DFT-r2SCAN predicts that MgSb2O2(PO4)2 in P1 has an average Bader charge of Mg of 1.77 e, an average Bader charge of Sb of 2.64 e, an average Bader charge of P of 3.88 e and an average Bader charge of O of -1.48 e.
DFT-r2SCAN predicts that Zr2AlSi in Pmmn has an average Bader charge of Zr of 1.23 e, an average Bader charge of Al of -0.12 e and an average Bader charge of Si of -2.35 e.
DFT-r2SCAN predicts that La2Ag4In5 in Immm has an average Bader charge of La of 1.44 e, an average Bader charge of Ag of -0.54 e and an average Bader charge of In of -0.14 e.
r²SCAN+U predicts that K3CaCe2O6 in C2/m has an average Bader charge of K of 0.81 e, an average Bader charge of Ca of 1.56 e, an average Bader charge of Ce of 2.19 e and an average Bader charge of O of -1.39 e.
r²SCAN+U gives Na2CuSi4O10 in P-1 an average Bader charge of Na of 0.90 e, an average Bader charge of Cu of 1.28 e, an average Bader charge of Si of 3.33 e and an average Bader charge of O of -1.64 e.
DFT-r2SCAN gives Ni2FeAl in I4/mmm an average Bader charge of Ni of -1.07 e, an average Bader charge of Fe of 0.32 e and an average Bader charge of Al of 1.82 e.
r²SCAN+U gives AgFeMo2O8 in C2/c an average Bader charge of Ag of 0.78 e, an average Bader charge of Fe of 2.03 e, an average Bader charge of Mo of 2.78 e and an average Bader charge of O of -1.05 e.
r²SCAN+rVV10 predicts that Rb2GeSe3 in C2/m has an average Bader charge of Rb of 0.82 e, an average Bader charge of Ge of 1.04 e and an average Bader charge of Se of -0.89 e.
r²SCAN+U gives V(BF4)F in C2/c an average Bader charge of V of 1.66 e, an average Bader charge of B of 2.53 e and an average Bader charge of F of -0.84 e.
DFT-r2SCAN gives Pd5Cu2Si in Pbam an average Bader charge of Pd of -0.31 e, an average Bader charge of Cu of 0.28 e and an average Bader charge of Si of 0.99 e.
r²SCAN+rVV10 gives Rb2TcCl5F in I4mm an average Bader charge of Rb of 0.88 e, an average Bader charge of Tc of 1.84 e, an average Bader charge of Cl of -0.59 e and an average Bader charge of F of -0.68 e.
DFT-r2SCAN gives Rb2KPaF8 in I-4m2 an average Bader charge of Rb of 0.92 e, an average Bader charge of K of 0.91 e, an average Bader charge of Pa of 3.29 e and an average Bader charge of F of -0.75 e.
r²SCAN+rVV10 gives C13H22SSi2 in P-1 an average Bader charge of Si of 2.96 e, an average Bader charge of C of -0.53 e and an average Bader charge of S of 0.13 e.
DFT-r2SCAN predicts that TbPd2Ga in Pnma has an average Bader charge of Tb of 1.63 e, an average Bader charge of Pd of -0.88 e and an average Bader charge of Ga of 0.13 e.
DFT-r2SCAN gives ZrRh in Pnma an average Bader charge of Zr of 1.59 e and an average Bader charge of Rh of -1.59 e.
DFT-r2SCAN gives K2U3O8(TeO3)2 in P-1 an average Bader charge of K of 0.89 e, an average Bader charge of U of 3.05 e, an average Bader charge of Te of 2.40 e and an average Bader charge of O of -1.12 e.